DFT results

We ran r²SCAN on SrGa2P4O14 (space group P-1) and found that its wavenumber shift per unit pressure of the highest-lying mode is 2.1 cm-1/GPa, its Grüneisen parameter of the highest-frequency mode is 0.14, its minimum phonon Gruneisen parameter with a low-frequency cutoff of 50 cm-1 is 0.1 and its incompressibility is 82 GPa.
When the (11-20) surface of LaScPt2Ge2 (space group P-3m1) (8.7 Å film) is calculated with r²SCAN, the nearest-neighbor distance averaged over all atoms is 2.656 angstrom, the geometric slab thickness excluding atomic radii is 6.894 angstrom and the shortest nearest-neighbor distance is 2.493 angstrom.